Simulation summary

zinc phosphorus triselenide (Zn$_2$P$_2$Se$_6$) (R$\bar{3}$); r²SCAN+rVV10; magnetic moment per formula unit: 0.00 μB